{"compound": "FeAlSi", "space_group": "Cmce", "method": "r²SCAN", "unit cell volume [Å³]": 652.8, "number of formula units Z": 16}
{"compound": "ordered LaPt2As0.5P1.5", "space_group": "No. 115", "method": "r²SCAN", "unit cell volume [Å³]": 184.7, "number of atoms in the cell": 10, "volume per atom [Å³]": 18.47}
{"compound": "CrGaGe", "space_group": "P4/nmm", "method": "r²SCAN", "unit cell volume (Z = 2) [Å³]": 95.94, "volume per atom [Å³]": 15.99}
{"compound": "Pt3O8", "space_group": "R-3", "method": "SevenNet-0 (machine-learned potential)", "unit cell volume (hexagonal axes) [Å³]": 364.3, "number of atoms in the cell": 33}
{"compound": "cesium aluminum telluride CsAlTe2", "space_group": "No. 15", "method": "HSE06", "unit cell volume (64 atoms) [Å³]": 2583}
{"compound": "Ga4Si3GeO14", "space_group": "R-3m", "method": "HSE06", "unit cell volume (hexagonal axes) [Å³]": 589.7, "number of formula units Z": 3}
{"compound": "TiTa7Fe4Ir6Sn8", "space_group": "No. 115", "method": "PBEsol", "unit cell volume (Z = 1) [Å³]": 461.8, "volume per atom [Å³]": 17.76}
{"compound": "lithium calcium lutetium fluoride LiCaLuF6", "space_group": "No. 143", "method": "TM", "unit cell volume [Å³]": 100.3, "number of atoms in the cell": 9, "volume per atom [Å³]": 11.14}
{"compound": "iron cobalt silicide Fe5Co4Si3", "space_group": "No. 44", "method": "r²SCAN", "unit cell volume (24 atoms) [Å³]": 259.4}
{"compound": "Ir4P4TeSe3", "space_group": "R3", "method": "PET-OMAD-S (machine-learned potential)", "unit cell volume (hexagonal axes) [Å³]": 604.3, "number of atoms in the cell": 36}
{"compound": "HfOS", "space_group": "No. 129", "method": "r²SCAN", "unit cell volume (Z = 2) [Å³]": 80.34, "volume per atom [Å³]": 13.39}
{"compound": "sodium cobalt chloride Na2CoCl4", "space_group": "No. 227", "method": "r²SCAN+U", "unit cell volume (Z = 8) [Å³]": 1316}